{"formula": "Mg6MnS8", "sg": "Fm-3m", "xc": "r2SCAN", "heat capacity at constant volume (50 K) [J/(mol K)]": 42, "heat capacity at constant volume (100 K) [J/(mol K)]": 165, "heat capacity at constant volume (200 K) [J/(mol K)]": 294, "heat capacity at constant volume (298 K) [J/(mol K)]": 334, "heat capacity at constant volume (600 K) [J/(mol K)]": 363, "heat capacity at constant volume (1000 K) [J/(mol K)]": 370}
{"formula": "C2H3O3PPb", "sg": "R-3", "xc": "r²SCAN+rVV10", "heat capacity at constant volume (50 K) [J/(mol K)]": 41, "heat capacity at constant volume (100 K) [J/(mol K)]": 72, "heat capacity at constant volume (200 K) [J/(mol K)]": 108, "heat capacity at constant volume (298 K) [J/(mol K)]": 134, "heat capacity at constant volume (600 K) [J/(mol K)]": 183, "heat capacity at constant volume (1000 K) [J/(mol K)]": 212}
{"formula": "sigma-nickel(II) pyrophosphate (Ni2P2O7)", "xc": "r²SCAN+U", "heat capacity at constant volume (50 K) [J/(mol K)]": 22, "heat capacity at constant volume (100 K) [J/(mol K)]": 69, "heat capacity at constant volume (200 K) [J/(mol K)]": 139, "heat capacity at constant volume (298 K) [J/(mol K)]": 179, "heat capacity at constant volume (600 K) [J/(mol K)]": 236, "heat capacity at constant volume (1000 K) [J/(mol K)]": 258}
{"formula": "tin(II) chloride fluoride (SnClF)", "sg": "Pnma", "xc": "r²SCAN+rVV10", "heat capacity at constant volume (50 K) [J/(mol K)]": 28.2, "heat capacity at constant volume (100 K) [J/(mol K)]": 49.2, "heat capacity at constant volume (200 K) [J/(mol K)]": 65.4, "heat capacity at constant volume (298 K) [J/(mol K)]": 70.2, "heat capacity at constant volume (600 K) [J/(mol K)]": 73.5, "heat capacity at constant volume (1000 K) [J/(mol K)]": 74.4}
{"formula": "mullite-type PbAlO4B", "xc": "r2SCAN", "heat capacity at constant volume (50 K) [J/(mol K)]": 19.6, "heat capacity at constant volume (100 K) [J/(mol K)]": 43.4, "heat capacity at constant volume (200 K) [J/(mol K)]": 85.4, "heat capacity at constant volume (298 K) [J/(mol K)]": 113.4, "heat capacity at constant volume (600 K) [J/(mol K)]": 150.5, "heat capacity at constant volume (1000 K) [J/(mol K)]": 164.5}
{"formula": "SnHgRb2Te4", "sg": "I-42m", "xc": "r²SCAN+rVV10", "heat capacity at constant volume (50 K) [J/(mol K)]": 124.8, "heat capacity at constant volume (100 K) [J/(mol K)]": 172.0, "heat capacity at constant volume (200 K) [J/(mol K)]": 192.0, "heat capacity at constant volume (298 K) [J/(mol K)]": 196.0, "heat capacity at constant volume (600 K) [J/(mol K)]": 198.4, "heat capacity at constant volume (1000 K) [J/(mol K)]": 199.2}
{"formula": "InSe3", "sg": "P1", "xc": "r²SCAN+rVV10", "heat capacity at constant volume (50 K) [J/(mol K)]": 44.0, "heat capacity at constant volume (100 K) [J/(mol K)]": 72.8, "heat capacity at constant volume (200 K) [J/(mol K)]": 91.2, "heat capacity at constant volume (298 K) [J/(mol K)]": 95.6, "heat capacity at constant volume (600 K) [J/(mol K)]": 98.8, "heat capacity at constant volume (1000 K) [J/(mol K)]": 99.2}
{"formula": "PtK3H5", "sg": "P4/mbm", "xc": "r2SCAN", "heat capacity at constant volume (50 K) [J/(mol K)]": 58.5, "heat capacity at constant volume (100 K) [J/(mol K)]": 90.9, "heat capacity at constant volume (200 K) [J/(mol K)]": 121.5, "heat capacity at constant volume (298 K) [J/(mol K)]": 143.1, "heat capacity at constant volume (600 K) [J/(mol K)]": 180.9, "heat capacity at constant volume (1000 K) [J/(mol K)]": 202.5}
{"formula": "K2TiF6", "sg": "P-3m1", "xc": "r2SCAN", "heat capacity at constant volume (50 K) [J/(mol K)]": 57.6, "heat capacity at constant volume (100 K) [J/(mol K)]": 113.4, "heat capacity at constant volume (200 K) [J/(mol K)]": 168.3, "heat capacity at constant volume (298 K) [J/(mol K)]": 191.7, "heat capacity at constant volume (600 K) [J/(mol K)]": 215.1, "heat capacity at constant volume (1000 K) [J/(mol K)]": 220.5}
{"formula": "Cu2InBS4", "sg": "I-4", "xc": "r2SCAN", "heat capacity at constant volume (50 K) [J/(mol K)]": 46.4, "heat capacity at constant volume (100 K) [J/(mol K)]": 92.8, "heat capacity at constant volume (200 K) [J/(mol K)]": 146.4, "heat capacity at constant volume (298 K) [J/(mol K)]": 170.4, "heat capacity at constant volume (600 K) [J/(mol K)]": 191.2, "heat capacity at constant volume (1000 K) [J/(mol K)]": 196.0}
{"formula": "Ni2CeAs2", "sg": "P4/nmm", "xc": "r2SCAN", "heat capacity at constant volume (50 K) [J/(mol K)]": 39.0, "heat capacity at constant volume (100 K) [J/(mol K)]": 83.0, "heat capacity at constant volume (200 K) [J/(mol K)]": 111.5, "heat capacity at constant volume (298 K) [J/(mol K)]": 118.5, "heat capacity at constant volume (600 K) [J/(mol K)]": 123.0, "heat capacity at constant volume (1000 K) [J/(mol K)]": 124.0}
{"formula": "Ta2Sm2O7Cl2", "sg": "C2/m", "xc": "r2SCAN", "heat capacity at constant volume (50 K) [J/(mol K)]": 46, "heat capacity at constant volume (100 K) [J/(mol K)]": 125, "heat capacity at constant volume (200 K) [J/(mol K)]": 218, "heat capacity at constant volume (298 K) [J/(mol K)]": 261, "heat capacity at constant volume (600 K) [J/(mol K)]": 304, "heat capacity at constant volume (1000 K) [J/(mol K)]": 317}
{"formula": "AgOF", "sg": "P-1", "xc": "r2SCAN", "heat capacity at constant volume (50 K) [J/(mol K)]": 29.7, "heat capacity at constant volume (100 K) [J/(mol K)]": 49.5, "heat capacity at constant volume (200 K) [J/(mol K)]": 63.3, "heat capacity at constant volume (298 K) [J/(mol K)]": 67.5, "heat capacity at constant volume (600 K) [J/(mol K)]": 71.4, "heat capacity at constant volume (1000 K) [J/(mol K)]": 73.5}
{"formula": "Cd2OSe", "sg": "I-42d", "xc": "r2SCAN", "heat capacity at constant volume (50 K) [J/(mol K)]": 36.4, "heat capacity at constant volume (100 K) [J/(mol K)]": 61.2, "heat capacity at constant volume (200 K) [J/(mol K)]": 83.2, "heat capacity at constant volume (298 K) [J/(mol K)]": 91.2, "heat capacity at constant volume (600 K) [J/(mol K)]": 97.2, "heat capacity at constant volume (1000 K) [J/(mol K)]": 98.8}
{"formula": "SnMgTeO6", "sg": "P-31c", "xc": "r2SCAN", "heat capacity at constant volume (50 K) [J/(mol K)]": 13.5, "heat capacity at constant volume (100 K) [J/(mol K)]": 49.5, "heat capacity at constant volume (200 K) [J/(mol K)]": 118.8, "heat capacity at constant volume (298 K) [J/(mol K)]": 160.2, "heat capacity at constant volume (600 K) [J/(mol K)]": 204.3, "heat capacity at constant volume (1000 K) [J/(mol K)]": 216.9}
{"formula": "cordylite-(Ce) NaBaCe2C4O12F", "xc": "r²SCAN+U", "heat capacity at constant volume (50 K) [J/(mol K)]": 84, "heat capacity at constant volume (100 K) [J/(mol K)]": 195, "heat capacity at constant volume (200 K) [J/(mol K)]": 294, "heat capacity at constant volume (298 K) [J/(mol K)]": 346, "heat capacity at constant volume (600 K) [J/(mol K)]": 439, "heat capacity at constant volume (1000 K) [J/(mol K)]": 485}
{"formula": "Sn7Cu2Ca6", "sg": "C2/m", "xc": "r2SCAN", "heat capacity at constant volume (50 K) [J/(mol K)]": 156, "heat capacity at constant volume (100 K) [J/(mol K)]": 284, "heat capacity at constant volume (200 K) [J/(mol K)]": 348, "heat capacity at constant volume (298 K) [J/(mol K)]": 362, "heat capacity at constant volume (600 K) [J/(mol K)]": 370, "heat capacity at constant volume (1000 K) [J/(mol K)]": 374}
{"formula": "VTiCrSe4", "sg": "Cm", "xc": "r2SCAN", "heat capacity at constant volume (50 K) [J/(mol K)]": 41.3, "heat capacity at constant volume (100 K) [J/(mol K)]": 104.3, "heat capacity at constant volume (200 K) [J/(mol K)]": 150.5, "heat capacity at constant volume (298 K) [J/(mol K)]": 163.1, "heat capacity at constant volume (600 K) [J/(mol K)]": 171.5, "heat capacity at constant volume (1000 K) [J/(mol K)]": 173.6}
{"formula": "AlCoCuO4", "sg": "P4122", "xc": "r²SCAN+U", "heat capacity at constant volume (50 K) [J/(mol K)]": 8.4, "heat capacity at constant volume (100 K) [J/(mol K)]": 36.4, "heat capacity at constant volume (200 K) [J/(mol K)]": 93.1, "heat capacity at constant volume (298 K) [J/(mol K)]": 126.7, "heat capacity at constant volume (600 K) [J/(mol K)]": 159.6, "heat capacity at constant volume (1000 K) [J/(mol K)]": 169.4}
{"formula": "Fe2HfSi2", "sg": "Pbcm", "xc": "r2SCAN", "heat capacity at constant volume (50 K) [J/(mol K)]": 18.5, "heat capacity at constant volume (100 K) [J/(mol K)]": 55.0, "heat capacity at constant volume (200 K) [J/(mol K)]": 95.0, "heat capacity at constant volume (298 K) [J/(mol K)]": 109.5, "heat capacity at constant volume (600 K) [J/(mol K)]": 120.5, "heat capacity at constant volume (1000 K) [J/(mol K)]": 123.0}
{"formula": "NaClO2·3H2O", "sg": "P-1", "xc": "r²SCAN+rVV10", "heat capacity at constant volume (50 K) [J/(mol K)]": 43, "heat capacity at constant volume (100 K) [J/(mol K)]": 92, "heat capacity at constant volume (200 K) [J/(mol K)]": 147, "heat capacity at constant volume (298 K) [J/(mol K)]": 182, "heat capacity at constant volume (600 K) [J/(mol K)]": 234, "heat capacity at constant volume (1000 K) [J/(mol K)]": 264}
{"formula": "Ag6RuF12", "sg": "R-3", "xc": "r2SCAN", "heat capacity at constant volume (50 K) [J/(mol K)]": 162, "heat capacity at constant volume (100 K) [J/(mol K)]": 281, "heat capacity at constant volume (200 K) [J/(mol K)]": 388, "heat capacity at constant volume (298 K) [J/(mol K)]": 428, "heat capacity at constant volume (600 K) [J/(mol K)]": 460, "heat capacity at constant volume (1000 K) [J/(mol K)]": 469}
{"formula": "InMnY3S7", "sg": "P63", "xc": "r2SCAN", "heat capacity at constant volume (50 K) [J/(mol K)]": 76, "heat capacity at constant volume (100 K) [J/(mol K)]": 170, "heat capacity at constant volume (200 K) [J/(mol K)]": 251, "heat capacity at constant volume (298 K) [J/(mol K)]": 276, "heat capacity at constant volume (600 K) [J/(mol K)]": 293, "heat capacity at constant volume (1000 K) [J/(mol K)]": 298}
{"formula": "Ba6PtTi5O18", "sg": "P3m1", "xc": "r2SCAN", "heat capacity at constant volume (50 K) [J/(mol K)]": 114, "heat capacity at constant volume (100 K) [J/(mol K)]": 276, "heat capacity at constant volume (200 K) [J/(mol K)]": 495, "heat capacity at constant volume (298 K) [J/(mol K)]": 600, "heat capacity at constant volume (600 K) [J/(mol K)]": 702, "heat capacity at constant volume (1000 K) [J/(mol K)]": 732}